First-principles data

When tetragonal NaHgAs (P4/nmm, #129) is calculated with DFT (PBEsol), the cell volume V (Z = 2) is 141.5 Å³. We ran DFT (PBEsol) on Ba2HfPbO6 (P4/mmm) and found that its unit cell volume (Z = 1) is 149.6 Å³. When C13H11N3O2S (P-1) is calculated with r2SCAN+rVV10, the unit cell volume (60 atoms) is 588.6 Å³. When rock-salt scandium mononitride (Fm-3m, #225) is calculated with DFT-LDA, the conventional cell volume (Z = 4) is 87.10 Å³ and the volume per atom is 10.89 Å³. When tetragonal FePtNiCu (I-4m2, #119) is calculated with EAM (force field), the unit cell volume (8 atoms) is 94.12 Å³. We ran r2SCAN meta-GGA on hexagonal CaV17B36 (P6/mmm, #191) and found that its cell volume V (Z = 1) is 428.8 Å³. We ran r2SCAN meta-GGA on rock-salt silver monoxide and found that its cell volume V (8 atoms) is 98.16 Å³ and its volume per atom is 12.27 Å³. When tetragonal lead oxymolybdate (Pb2MoO5) (P4mm, #99) is calculated with r2SCAN meta-GGA, the unit cell volume is 147.1 Å³ and the number of atoms in the cell is 8. We ran r2SCAN meta-GGA on Y4TeS3 (Cmmm) and found that its cell volume V is 371.7 Å³ and its number of formula units Z is 2. When monoclinic MnCoSb4 (P2/m, #10) is calculated with MACE-MPA-0 (machine-learned potential), the unit cell volume (6 atoms) is 127.5 Å³. When Al (R-3m) is calculated with PET-OMAD-S (machine-learned potential), the unit cell volume (hexagonal axes, 9 atoms) is 146.3 Å³. When orthorhombic Co3Pd3Ni2 (Pmm2, #25) is calculated with PET-OMat-S (machine-learned potential), the conventional cell volume (8 atoms) is 101.2 Å³. When tetragonal Ca4Zn2N2BiSb (I4/mmm, #139) is calculated with TM, the unit cell volume is 401.2 Å³ and the number of atoms in the cell is 20. When orthorhombic Ba3TaSb3O (Pnma, #62) is calculated with r2SCAN+rVV10, the unit-cell volume is 1158 Å³ and the number of formula units Z is 4. We ran DFT (PBE) on GaAl2As3 (Imm2) and found that its conventional cell volume is 283.4 Å³ and its number of atoms in the cell is 12. We ran HSE06 hybrid DFT on Co5Pd (P-3m1) and found that its unit-cell volume (Z = 1) is 74.38 Å³. We ran HSE06 hybrid DFT on Cu2Te2Se (R-3m) and found that its unit-cell volume (hexagonal axes, Z = 3) is 331.7 Å³. We ran DFT-LDA on Hg2TeSe (P-4m2) and found that its unit cell volume is 123.9 Å³ and its number of formula units Z is 1. We ran MACE-MPA-0+D3(BJ) (machine-learned potential) on monoclinic HgAlInSe2Te2 (C2, #5) and found that its cell volume is 425.0 Å³ and its number of atoms in the cell is 14. When rhombohedral HoAgSe2 (R3m, #160) is calculated with r2SCAN meta-GGA, the conventional cell volume (hexagonal axes) is 316.0 Å³ and the number of formula units Z is 3. We ran HSE06 hybrid DFT on WFe3 (Pm-3m) (remark: doubtful: the cell isn't fully relaxed) and found that its unit cell volume is 49.16 Å³, its number of atoms in the cell is 4 and its volume per atom is 12.29 Å³. We ran r2SCAN+rVV10 on monoclinic CsGeBrCl2 (Cm, #8) and found that its volume of the unit cell (Z = 2) is 321.0 Å³. We ran PBE+D3(BJ) on Cs2SnI6 (Fm-3m) and found that its unit cell volume is 1574 Å³ and its number of formula units Z is 4. When hexagonal delafossite silver iron oxide is calculated with r2SCAN+U, the unit cell volume (Z = 2) is 99.92 Å³. We ran r2SCAN+rVV10 on orthorhombic Mg2Ga2O5 (Ima2, #46) and found that its cell volume V is 366.8 Å³ and its number of atoms in the cell is 36. We ran PET-MAD-S 1.6+D3(BJ) (machine-learned potential) on monoclinic NbMo2ReS8 (Pm, #6) and found that its unit cell volume (Z = 1) is 216.1 Å³ and its volume per atom is 18.01 Å³. When CsSnSb (P212121) is calculated with r2SCAN+rVV10, the volume of the unit cell (Z = 8) is 1076 Å³ and the volume per atom is 44.82 Å³. We ran r2SCAN meta-GGA on rhombohedral Lu2HfRe5Al (R-3m, #166) and found that its unit cell volume (hexagonal axes) is 946.1 Å³, its number of atoms in the cell is 54 and its volume per atom is 17.52 Å³. We ran GFN1-xTB (tight binding) on trigonal TiMo2S2Se4 (P3m1, #156) (remark: doubtful: it relaxed to a cell whose proportions differ from the given one's by over 8%) and found that its cell volume (Z = 1) is 175.0 Å³. We ran PET-OMat-S (machine-learned potential) on V3Cr5 (Im-3m) and found that its volume of the unit cell is 194.2 Å³ and its number of formula units Z is 2. We ran r2SCAN meta-GGA on cubic NaBaBi (F-43m, #216) and found that its cell volume V (Z = 4) is 520.0 Å³. We ran PET-OMat-S (machine-learned potential) on Mn2CoPd3Ni9 (Cm) and found that its unit-cell volume (30 atoms) is 365.0 Å³.